Calculated properties

- (101)-oriented YSc2AlC surface [P4/mmm, #123], outermost layer YSc, subsurface ScAlC and, on the other side, outermost layer ScAlC, subsurface YSc: r2SCAN average surface energy 2.02 J/m^2, half the trace of the mean surface stress tensor (tensile positive) 1.1 N/m
- CsLaCdSe3 [Cmcm, #63]: r2SCAN+rVV10 mean Cs Bader volume 39.0 Å³, mean La Bader volume 21.9 Å³, mean Cd Bader volume 20.8 Å³, mean Se Bader volume 39.5 Å³
- andalusite (Al2SiO5), interstitial O (O_{i}), in the growth that favours it most: r2SCAN with HSE06 band edges defect formation energy at mid-gap 2.30 eV
- FePO4 [Pbca]: r2SCAN+U calculated Eg (direct) 3.10 eV
- PtTi [R-3m, #166]: HISS (remark: doubtful: it includes the strain energy of another functional's geometry) total energy with respect to the P213 structure 289.3 meV atom⁻¹
- CsClF6 [R-3m], -1% uniaxial strain along [11-20]: PBEsol lowest zone-center optical phonon frequency (negative if imaginary) 34.56 cm^-1, one-third of the trace of the high-frequency dielectric tensor 2.333, directionally averaged long-wavelength refractive index 1.528
- Cs2EuI2Cl2 [I4/mmm]: r2SCAN+rVV10 ab-plane hole mass 9.7 m₀
- AgCuCdSiTe4 [I-4, #82]: r2SCAN + spin-orbit coupling (remark: The undoped crystal's own electrons and holes change the coefficient by 10 μV/K or more up to 10¹⁸ per cm³ at 600 K and up to 10¹⁹ at 900 K, and the second set's often at heavier doping and lower temperature too. Those values, of which some even have their sign reversed, hang on the gap, and on giving electrons and holes the same relaxation time. r2SCAN usually makes a gap too narrow. HSE06 gives these bands a gap of 0.96 eV) intrinsic S at room temperature (DOS scattering model) -830 μV K⁻¹, intrinsic S at T = 600 K (DOS scattering model) -410 μV K⁻¹, intrinsic S at T = 900 K (DOS scattering model) -272 μV K⁻¹
- Ba4As2Cl [R-3m, #166]: r2SCAN+rVV10 zz component of the As electric-field-gradient tensor in its principal axis system 2.83 ×10²¹ V/m², As quadrupolar asymmetry parameter ηQ 0.00, modulus of the arsenic nuclear quadrupole coupling e²Qq/h 21.3 MHz, maximum arsenic nuclear quadrupole resonance (NQR) frequency 10.6 MHz, zz component of the Cl electric-field-gradient tensor in its principal axis system -1.74 ×10²¹ V/m², Cl quadrupolar asymmetry parameter ηQ 0.00
- Pd2TiGe [I4/mmm, #139]: r2SCAN E_form -0.59 eV/atom
- Ba4Bi3MnO12 [Im-3m]: r2SCAN incompressibility 131 GPa
- Cu3AgGa2Al2Te8 [C2, #5]: PET-OMAD-S (machine-learned potential) cell volume per atom 27.7 Å3/atom
- SrAlIO6 [P-31c]: HSE06 calculated band gap 4.98 eV
- CsIrO3 [P63/mmc, #194]: r2SCAN E_form -1.18 eV/atom
- non-crystalline Si-B-O-N (cation ratio Si:B = 87:13, N/(N+O) = 0.23): r2SCAN+rVV10 (remark: a learned potential made the glass) vibrational specific heat (harmonic, T = 500 K) 0.991 J g⁻¹ K⁻¹, vibrational specific heat (harmonic, T = 600 K) 1.06 J g⁻¹ K⁻¹
- orthorhombic Ag2GeS3(100)/tetragonal HfGeO4(112) junction: r2SCAN+rVV10 with HSE06 band edges band offset VBM(film) − VBM(substrate) 2.07 eV, band offset CBM(film) − CBM(substrate) -2.55 eV
- La8IrZn2 [C2/m, #12]: r2SCAN zz component of the Zn electric-field-gradient tensor in its principal axis system -2.85 ×10²¹ V/m², Zn quadrupolar asymmetry parameter ηQ 0.26, modulus of the zinc nuclear quadrupole coupling e²Qq/h 8.40 MHz, maximum zinc nuclear quadrupole resonance (NQR) frequency 2.49 MHz
- BaAgSb [P-6m2, #187]: r2SCAN+rVV10 mean Ba Bader volume 28.8 Å³, mean Ag Bader volume 27.4 Å³, mean Sb Bader volume 38.2 Å³
- FeScIn2O6 [R3]: r2SCAN+U E_form -2.33 eV/atom
- Ag2SbBS4 [Pmn21, #31]: r2SCAN (remark: signs depend on the cell's orientation) d15 45.9 pC/N, d24 -39.0 pC/N, d31 0.8 pC/N, d32 -3.8 pC/N, d33 3.7 pC/N
- Sm3Au3Sb4 [I-43d, #220]: r2SCAN+rVV10 minimum gold–antimony bond distance d_min 2.80 Å, minimum samarium–gold bond distance d_min 3.05 Å
- MgPb4SSe4 [I4/m], +1% biaxial strain in the (001) plane: r2SCAN cell volume per atom 27.8 Å3/atom
- Hf2Se3S [P-3m1, #164], at 300 K: r2SCAN+rVV10 cutoff frequency for 50% of the phonon heat transport in 100 nm grains 50 cm^-1, cutoff frequency for 90% of the phonon heat transport in 100 nm grains 105 cm^-1
- Cu2VSeS3 [Cm, #8]: r2SCAN+D3(BJ) DOS within ~0.4 eV of EF 0.578 states/eV per atom, formation energy referenced to the P-42m phases of Cu2VS4 and Cu2VSe4 -3.031 meV atom⁻¹